## Ca4PdO6 (space group R-3c)
PBEsol results
lowest ω_opt(Γ) (< 0 if imaginary): 111.1 1/cm
mean clamped-ion dielectric constant: 5.117
long-wavelength index of refraction (isotropic average): 2.262

## Ce1 Ge2 Pt2 (space group P4/nmm)
r2SCAN results
(ρλ)_max (worst transport axis): 34.8 ×10⁻¹⁶ Ω m²

## LaMn2AlGaGe (space group P4mm)
r2SCAN results
remark: doubtful: it relaxed to a cell whose proportions differ from the given one's by over 8%
electronic density of states near the Fermi level (within about 0.2 eV): 0.447 states/eV per atom
spin polarization P close to the Fermi level: -5.58 %
largest on-site spin moment: 3.308 μB

## Mn1 O6 Pt1 Te1 (space group P-31c), temperature: 300 K
r²SCAN+U results
κ-weighted median phonon group velocity for transport along the least conductive direction: 1.8 km s⁻¹
median lifetime of heat-carrying phonons along the direction of lowest thermal conductivity: 22 ps